{"compound": "monoclinic HfO2", "method": "r2SCAN, quasi-harmonic to first order", "coefficient of linear thermal expansion parallel to c at 300 K from DFT with the r2SCAN functional [ppm/K]": 9.0, "expt.": "linear thermal expansion coefficient = 6.5 10⁻⁶/K (monoclinic, 273 to 673 K)"}